Within r2SCAN meta-GGA, Zr<sub>2</sub>Pd<sub>3</sub>Au<sub>4</sub> in C2/m, monoclinic is found to have a ħω_p of 3.32 eV, a r.m.s. Fermi speed of 4.60 ×10⁵ m/s, a ρ<sub>0λ</sub> product of 22.1 ×10⁻¹⁶ Ω m², a ħω_p,min of 3.05 eV, a ħω_p (max) of 3.75 eV and a product of resistivity and electron mean free path along the most favourable axis of 18.0 ×10⁻¹⁶ Ω m².
Within r2SCAN+rVV10, HfCl<sub>3</sub> (hafnium(III) chloride) in P6<sub>3</sub>/mcm, hexagonal is found to have a V<sub>zz</sub> at the Hf nucleus of -31.4 ×10²¹ V/m², a η<sub>Q</sub>(Hf) of 0.00, a Hf quadrupolar coupling magnitude of 2557 MHz, a highest Hf NQR frequency of 548 MHz, a V<sub>zz</sub> at the Cl nucleus of -4.91 ×10²¹ V/m² and a η<sub>Q</sub>(Cl) of 0.43.
Within r2SCAN+rVV10, Y6AuTe2 in P-62m is found to have an atomic volume of 27.3 Å³ per atom.
CrFe<sub>2</sub>Si<sub>3</sub> in Cmmm, orthorhombic was studied in PET-OMat-S (machine-learned potential) (remark: without LO-TO splitting), where its highest phonon wavenumber at q = 0 (without LO–TO splitting) equals 451 cm⁻¹.